DFT results

compound	space group	theory	result
GeS6Sn4	Cc	r2SCAN+rVV10	unit cell volume 1227 Å³; number of atoms in the cell 44
GeLaPt	I41md	PBEsol	unit cell volume 269.2 Å³; number of formula units Z 4
Ge4Si3Ti	P-43m	PBEsol	unit cell volume 179.3 Å³; number of formula units Z 1; volume per atom 22.42 Å³
SiPBr	Ima2	PET-OMAD-S+D3(BJ) (machine-learned potential)	unit cell volume (12 atoms) 288.9 Å³
Na3Pa2ScTe6	C2/m	r2SCAN+rVV10	unit cell volume 730.1 Å³; number of atoms in the cell 24; volume per atom 30.42 Å³
Cd5STe6Zn2	Cm	r²SCAN	unit cell volume 886.3 Å³; number of atoms in the cell 28; volume per atom 31.65 Å³
PbO-type FeTe	-	rev-vdW-DF2	unit cell volume (Z = 2) 84.80 Å³
Cs2I4Pd	I4/mmm	r²SCAN	unit cell volume 728.3 Å³; number of formula units Z 2